DFT results

Pd3AuIn [Cmcm] was studied in r²SCAN, where its principal EFG component Vzz at the In site equals -7.53 ×10²¹ V/m², its EFG asymmetry parameter η at the In site equals 0.11, its magnitude of the In quadrupole coupling constant equals 141 MHz and its highest nuclear quadrupole resonance frequency of indium equals 23.4 MHz.